r2SCAN with spin–orbit coupling gives hole-type charge carriers in post-perovskite magnesium metasilicate a largest ratio of power factor to scattering time at 300 K of 40 ×10¹⁰ W/(m K² s), a largest ratio of power factor to scattering time at 600 K of 85 ×10¹⁰ W/(m K² s) and a largest ratio of power factor to scattering time at 900 K of 100 ×10¹⁰ W/(m K² s).
r2SCAN with spin–orbit coupling predicts that conduction electrons in Cu2HgSnTe3Se (space group Cm, monoclinic) (remark: The undoped crystal's own electrons and holes change the coefficient by 10 μV/K or more up to 10¹⁹ per cm³ at 300 K, up to 10²⁰ at 600 K and up to 10²⁰ at 900 K, and the second set's often at heavier doping and lower temperature too. Those values, of which some even have their sign reversed, hang on the overlap, and on giving electrons and holes the same relaxation time. r2SCAN can close a real gap. HSE06 gives these bands a gap of 0.15 eV) has a largest ratio of power factor to scattering time at 300 K of 2.5 ×10¹⁰ W/(m K² s), a largest ratio of power factor to scattering time at 600 K of 8.6 ×10¹⁰ W/(m K² s) and a largest ratio of power factor to scattering time at 900 K of 16 ×10¹⁰ W/(m K² s).
r2SCAN with spin–orbit coupling predicts that hole-type charge carriers in Sr(OH)Cl (strontium chloride hydroxide) (space group P63mc, hexagonal) (remark: The holes are so heavy that they may hop rather than move in bands, which the calculation assumes) has a largest ratio of power factor to scattering time at 300 K of 20 ×10¹⁰ W/(m K² s), a largest ratio of power factor to scattering time at 600 K of 22 ×10¹⁰ W/(m K² s) and a largest ratio of power factor to scattering time at 900 K of 22 ×10¹⁰ W/(m K² s).
HSE06 with spin–orbit coupling gives conduction electrons in ZrGeTeSe3 (space group Cmc21, orthorhombic) a peak relaxation-time-normalized power factor at 300 K with S at least 100 μV K⁻¹ in absolute value of 7.8 ×10¹⁰ W/(m K² s).
HSE06 with spin–orbit coupling gives hole-type charge carriers in Ag2InAlSe4 (space group I-4, tetragonal) a largest ratio of power factor to scattering time at 300 K of 12 ×10¹⁰ W/(m K² s), a largest ratio of power factor to scattering time at 600 K of 31 ×10¹⁰ W/(m K² s) and a largest ratio of power factor to scattering time at 900 K of 44 ×10¹⁰ W/(m K² s).
HSE06 with spin–orbit coupling predicts that conduction electrons in La2Pd2O5 (space group P42/m, tetragonal) has a largest ratio of power factor to scattering time at 300 K of 9.5 ×10¹⁰ W/(m K² s), a largest ratio of power factor to scattering time at 600 K of 18 ×10¹⁰ W/(m K² s) and a largest ratio of power factor to scattering time at 900 K of 22 ×10¹⁰ W/(m K² s).
r2SCAN with spin–orbit coupling gives conduction electrons in diindium pentatelluride(I) (remark: The undoped crystal's own electrons and holes change the coefficient by 10 μV/K or more up to 10¹⁸ per cm³ at 900 K, and the second set's often at heavier doping and lower temperature too. Those values hang on the gap, and on giving electrons and holes the same relaxation time. r2SCAN usually makes a gap too narrow. HSE06 gives these bands a gap of 1.22 eV) a largest ratio of power factor to scattering time at 300 K of 5.2 ×10¹⁰ W/(m K² s), a largest ratio of power factor to scattering time at 600 K of 13 ×10¹⁰ W/(m K² s) and a largest ratio of power factor to scattering time at 900 K of 20 ×10¹⁰ W/(m K² s).
r2SCAN with spin–orbit coupling gives hole-type charge carriers in TaRhGe (space group Pnma, orthorhombic) (remark: The undoped crystal's own electrons and holes change the coefficient by 10 μV/K or more up to 10²¹ per cm³ at 300 K, up to 10²¹ at 600 K and up to 10²¹ at 900 K, and the second set's often at heavier doping and lower temperature too. Those values hang on the overlap, and on giving electrons and holes the same relaxation time. HSE06 gives these bands no gap) a largest ratio of power factor to scattering time at 300 K of 3.3 ×10¹⁰ W/(m K² s), a largest ratio of power factor to scattering time at 600 K of 3.5 ×10¹⁰ W/(m K² s) and a largest ratio of power factor to scattering time at 900 K of 2.8 ×10¹⁰ W/(m K² s).
r2SCAN with spin–orbit coupling gives electrons in ErSeI (space group Pmmn) a largest ratio of power factor to scattering time at 300 K of 18 ×10¹⁰ W/(m K² s), a largest ratio of power factor to scattering time at 600 K of 49 ×10¹⁰ W/(m K² s) and a largest ratio of power factor to scattering time at 900 K of 75 ×10¹⁰ W/(m K² s).
r2SCAN with spin–orbit coupling gives electrons in Mg3AsN (space group P4/mbm) a peak relaxation-time-normalized power factor at 300 K with S at least 100 μV K⁻¹ in absolute value of 12 ×10¹⁰ W/(m K² s).
HSE06 with spin–orbit coupling predicts that conduction electrons in Cu2TeSe3 (space group Cc, monoclinic) has a peak relaxation-time-normalized power factor at 300 K with S at least 100 μV K⁻¹ in absolute value of 4.3 ×10¹⁰ W/(m K² s).
HSE06 with spin–orbit coupling gives hole-type charge carriers in diaspore (aluminium oxide hydroxide) (space group Pnma, orthorhombic) a largest ratio of power factor to scattering time at 300 K of 8.9 ×10¹⁰ W/(m K² s), a largest ratio of power factor to scattering time at 600 K of 25 ×10¹⁰ W/(m K² s) and a largest ratio of power factor to scattering time at 900 K of 41 ×10¹⁰ W/(m K² s).